C15 ScNi2 by DFT-HSE06 => unit cell volume 325.4 Å³, number of formula units Z 8, volume per atom 13.56 Å³